Calculated properties

La5Si3 (space group I4/mcm) by vdW-DF3-opt2 → cell volume V 868.2 Å³, number of atoms in the cell 32
tetragonal In$_{2}$BP$_{3}$ (space group I$\bar{4}$m2) by GGA-PBEsol → cell volume V (Z = 2) 240.7 Å³
monoclinic intermetallic Tl$_{3}$CdBi (space group P2$_{1}$/m) by OFR2 → cell volume V 283.1 Å³, number of formula units Z 2, volume per atom 28.31 Å³
tetragonal Tl$_{2}$Zn$_{3}$Se$_{2}$S$_{2}$ (space group P$\bar{4}$m2) by r2SCAN+rVV10 → cell volume V (Z = 1) 209.8 Å³
mullite-type Bi$_{2}$Fe$_{4}$O$_{9}$ by r²SCAN → cell volume V (Z = 2) 406.5 Å³
monoclinic silicon dioxide (space group C2/c) by r²SCAN → cell volume V (24 atoms) 430.8 Å³, volume per atom 17.95 Å³
Ni13In9 (space group C2/m) by GGA-PBEsol → cell volume V 628.8 Å³, number of formula units Z 2
tetragonal intermetallic Er$_{5}$Pt$_{2}$Bi (space group I4/mcm) by r2SCAN+rVV10 → cell volume V (Z = 4) 791.4 Å³
monoclinic Rb$_{3}$NbCO$_{8}$ (space group Cm) by PET-MAD-S 1.6 (machine-learned potential) → cell volume V 451.1 Å³, number of formula units Z 2
Pb2SeTe (space group R-3m) by r²SCAN → cell volume V (hexagonal axes, 12 atoms) 384.7 Å³
tetragonal MgIn$_{2}$GeN$_{4}$ (space group I$\bar{4}$) by r2SCAN+rVV10 → cell volume V 216.3 Å³, number of formula units Z 2, volume per atom 13.52 Å³
orthorhombic antimony(III) oxyfluoride (space group Ibam) by GGA-PBE → cell volume V 351.8 Å³, number of atoms in the cell 24, volume per atom 14.66 Å³
tetragonal intermetallic RuNi$_{3}$Al$_{4}$ (space group P4/mmm) by GGA-PBEsol → cell volume V 97.18 Å³, number of atoms in the cell 8
orthorhombic intermetallic Ta$_{7}$Mo (space group Cmmm) by r²SCAN → cell volume V (16 atoms) 283.4 Å³
monoclinic La$_{3}$SbBiAs (space group C2/c) by PET-MAD-S 1.6 (machine-learned potential) → cell volume V (Z = 4) 806.9 Å³
tetragonal intermetallic Ca$_{2}$Zn (space group I4/mcm) by r²SCAN → cell volume V 372.1 Å³, number of formula units Z 4, volume per atom 31.01 Å³